PBEsol run on Ba5CaSr3Mg3 [#35] finished: formation energy per atom = -0.03 eV atom⁻¹